* Hg2ZnS2Se (I-4m2): PET-OMAD-S (machine-learned potential) unit cell volume 289.6 Å³, number of formula units Z 2